Th₇Rh₃ [P6₃mc]
functional: r2SCAN meta-GGA
cohesive energy (E_c): 6.40 eV atom⁻¹

monoclinic lithium metaborate
functional: r2SCAN meta-GGA
cohesive energy (E_c): 5.91 eV atom⁻¹

Rh₂Si [Pnma], geometry optimized with r2SCAN
functional: RPA
cohesive energy (E_c): 5.93 eV atom⁻¹